Crystal	Space group	Theory	Result
Sn2GeSi3N8	C2	PET-OMat-S (machine-learned potential)	unit-cell volume 330.4 Å³; number of formula units Z 2; volume per atom 11.80 Å³
magnesium chromium tin oxide MgCr2SnO6	R3	HSE06	unit-cell volume (hexagonal axes, 30 atoms) 310.7 Å³